crystal	space group	case	method	binding energy (BE) of one additional Zn atom [eV]	voltage on addition of one Zn atom [V]	excess volume of the cell with one added Zn atom over the pristine cell [Å^3]	change in total magnetization of the cell upon insertion of one Zn atom [μB]
NiTiY	P4/nmm, #129	zinc interstitial defect	r2SCAN meta-GGA	-0.75	-0.37	12.0	0.00